{"compound": "NaLaSn2O6", "space_group": "P4/mmm, tetragonal", "method": "r2SCAN meta-GGA", "remark": "doubtful", "harmonic average of the effective mass of holes over crystal directions [m_e]": 1.948}
{"compound": "Cs2CrO4", "space_group": "Pnma, orthorhombic", "method": "LAK", "ΔHf [eV atom⁻¹]": -2.19, "experiment": "formation enthalpy = -341.57 kcal/mol, or -2.116 eV/atom (298 K)"}
{"compound": "La3RhNi2Sn3(10-10) slab", "space_group": "P-62m, hexagonal", "system": "d_slab = 19.2 Å", "method": "HSE06 hybrid DFT", "workfunction [eV]": 2.61}
{"compound": "Cd4Te3S", "space_group": "Pmm2, orthorhombic", "method": "HSE06 + SOC", "intrinsic electron or hole concentration at 600 K [per cm³]": 1.5e+14, "intrinsic electron or hole concentration at 900 K [per cm³]": 1.4e+16}
{"compound": "MoCrMn4", "space_group": "F-43m", "method": "r2SCAN meta-GGA", "remark": "metallic, and in good metals electrons carry most of the heat", "K/μ": 1.12, "longitudinal elastic wave velocity (vl) [km s⁻¹]": 5.15, "transverse wave speed cT [km s⁻¹]": 3.28, "Debye-averaged speed of sound [km s⁻¹]": 3.61, "Debye temperature TD [K]": 448, "minimum phonon thermal conductivity [W/mK]": 1.1}
{"compound": "MgSc2HfN4", "space_group": "P2/m, monoclinic", "system": "electrons in the conduction band", "method": "HSE06 + SOC", "highest power factor normalised by the relaxation time at 300 K [×10¹⁰ W/(m K² s)]": 4.4, "highest power factor normalised by the relaxation time at 600 K [×10¹⁰ W/(m K² s)]": 13, "highest power factor normalised by the relaxation time at 900 K [×10¹⁰ W/(m K² s)]": 27}
{"compound": "BaPdN", "space_group": "P4_2/mmc, tetragonal", "method": "DFT (PBEsol)", "lowest optical phonon frequency at Γ (imaginary shown as negative) [cm^-1]": 70.47}
{"compound": "RbMoO3(IO3)", "space_group": "Pna2_1, orthorhombic", "system": "Ta_Mo", "method": "r2SCAN with HSE06 band edges", "emission FWHM at 300 K for electron capture in charge state 0 [eV]": 0.67}
{"compound": "B-Ta2O5", "space_group": "C2/c, monoclinic", "system": "Cu_i", "method": "r2SCAN with HSE06 band edges", "remark": "further charges may be stable", "0–0 transition energy for hole capture starting from charge state +1 [eV]": 2.39, "lattice relaxation energy for hole capture by the +1 charge state [eV]": 1.06, "avg. phonon energy (h⁺ capture at q = +1) [meV]": 42, "lower bound on the HR factor for hole capture at charge +1": 25.5, "classical barrier for nonradiative hole capture in charge state +1 [eV]": 0.42, "luminescence peak if a centre of charge +1 captures a hole radiatively [eV]": 1.33}
{"compound": "Ag2PTeSe4", "space_group": "P1, triclinic", "method": "r2SCAN+rVV10", "remark": "metallic, and in good metals electrons carry most of the heat", "K/μ": 2.60, "longitudinal elastic wave velocity (vl) [km s⁻¹]": 2.83, "transverse wave speed cT [km s⁻¹]": 1.43, "Debye-averaged speed of sound [km s⁻¹]": 1.60, "Debye temperature TD [K]": 163, "minimum phonon thermal conductivity [W/mK]": 0.37}
{"compound": "ZrCo6Zn6", "space_group": "Immm, orthorhombic", "method": "r2SCAN meta-GGA", "intraband plasma frequency [eV]": 3.21, "root-mean-square Fermi velocity [×10⁵ m/s]": 3.71, "resistivity–mean free path product (ρλ) [×10⁻¹⁶ Ω m²]": 19.6, "minimum plasma frequency [eV]": 2.98, "maximum plasma frequency [eV]": 3.43, "ρλ product along the best axis [×10⁻¹⁶ Ω m²]": 18.2}
{"compound": "Ba7PtAu4", "space_group": "Cm, monoclinic", "method": "r2SCAN meta-GGA", "DOS at EF [per eV per atom]": 0.64}
{"compound": "La2Rh3Ga", "space_group": "R-3m, rhombohedral", "method": "r2SCAN meta-GGA", "V/N [Å3/atom]": 19.1}
{"compound": "Mn5ZnGa2", "space_group": "I4/mmm, tetragonal", "method": "r2SCAN meta-GGA", "remark": "doubtful; without LO-TO splitting", "highest-frequency Γ mode without LO–TO splitting [cm^-1]": 258}
{"compound": "KBrF2", "space_group": "P6_3/mmc, hexagonal", "method": "DFT-LDA", "lowest optical phonon frequency at Γ (imaginary shown as negative) [cm^-1]": -27.45, "average high-frequency dielectric constant": 2.362, "directionally averaged long-wavelength refractive index": 1.537, "linear birefringence (e-ray index minus o-ray index)": 0.212}
{"compound": "FePtSe4", "space_group": "P2_1/c, monoclinic", "system": "in the FeNiSe4 lattice", "method": "r2SCAN meta-GGA", "N(E) within ~0.4 eV of EF [states/eV per atom]": 0.668, "polycrystalline shear modulus in the Voigt-Reuss-Hill approximation [GPa]": 66.65, "VRH-averaged elastic modulus E [GPa]": 173.6, "Poisson's ratio νH in the Hill approximation": 0.303, "longitudinal sound velocity vl (polycrystalline) [km s⁻¹]": 5.064, "transverse acoustic velocity vT in polycrystalline form [km s⁻¹]": 2.694}